When Na3AgGe [Cmcm, no. 63] is calculated with DFT-r2SCAN, the formation energy per atom is -0.12 eV per atom.

When Y3MnGa3 [C2/m, no. 12] is calculated with DFT-r2SCAN, the ρλ product along the least favorable axis is 81.9 ×10⁻¹⁶ Ω m² and the spin polarization of the current is 39 %.